DFT results

crystal	symmetry	case	theory	remark	result
GaAlBP3	P3m1	under biaxial strain of +1.5% in the (0001) plane	PBEsol on HSE06 bands + SOC	doubtful	electron mobility averaged over all directions at 300 K 265.4 cm² V⁻¹ s⁻¹; electron mobility μn (avg. in strained plane, T = 300 K) 374.5 cm² V⁻¹ s⁻¹
InAl2N3	P3m1	-1.5% [0001] uniaxial strain	PBEsol on HSE06 bands + SOC	-	electron mobility averaged over all directions at 300 K 831.5 cm² V⁻¹ s⁻¹; electron mobility parallel to the applied stress at 300 K 922.2 cm² V⁻¹ s⁻¹; average μe perpendicular to the stress direction at T = 300 K 786.2 cm² V⁻¹ s⁻¹; Tr(μh)/3 at T = 300 K 29.05 cm² V⁻¹ s⁻¹; longitudinal hole mobility μh (along the stress, T = 300 K) 0.946 cm² V⁻¹ s⁻¹; μp (⊥ stress, avg., 300 K) 43.10 cm² V⁻¹ s⁻¹
BeCdO2	I-42d	-1% [100] uniaxial strain	PBEsol on HSE06 bands + SOC	-	electron mobility averaged over all directions at 300 K 118.2 cm² V⁻¹ s⁻¹; electron mobility parallel to the applied stress at 300 K 129.7 cm² V⁻¹ s⁻¹; average μe perpendicular to the stress direction at T = 300 K 112.5 cm² V⁻¹ s⁻¹
SiS2	P4_2/nmc	-	PBEsol on HSE06 bands + SOC	-	electron mobility averaged over all directions at 300 K 200.3 cm² V⁻¹ s⁻¹; 300 K electron mobility parallel to the basal plane 261.0 cm² V⁻¹ s⁻¹; mobility of electrons parallel to the c axis at T = 300 K 78.88 cm² V⁻¹ s⁻¹; Tr(μh)/3 at T = 300 K 18.46 cm² V⁻¹ s⁻¹; 300 K ab-plane hole mobility μh 27.68 cm² V⁻¹ s⁻¹; out-of-plane (c-axis) hole mobility at 300 K 0.005 cm² V⁻¹ s⁻¹
Li3PS4	P-43m	-	PBEsol on HSE06 bands + SOC	-	electron mobility averaged over all directions at 300 K 58.10 cm² V⁻¹ s⁻¹